First-principles data

[r2SCAN+rVV10] C2/m NbAs2(001) grown on Pbcn AlTaO4(010) (remark: this method failed a lab check: work of separation): work of separation = 1.65 J/m²
[r2SCAN+rVV10] Cmcm CrB(111) grown on Cmcm VB(111): work of separation = 7.12 J/m², shortest distance across = 1.78 Å, contact potential = 0.395 eV
[r2SCAN+rVV10] Pm-3m Sc3InN(110) on I-42d AgInTe2(110) (remark: this method failed a lab check: work of separation): work of separation = 1.98 J/m²
[r2SCAN+rVV10] R3m Sb2TeSe2(0001) grown on R-3c Ga2O3(0001): work of separation = 0.42 J/m², shortest distance across = 2.91 Å, interface dipole = -0.94 eV